With PBEsol+D3(BJ), we obtain for HgTe4Zn3 (space group P-43m, no. 215) (remark: doubtful: it includes the strain energy of another functional's geometry) a mixing energy relative to ZnTe and HgTe in the F-43m structure of 9.429 meV per atom.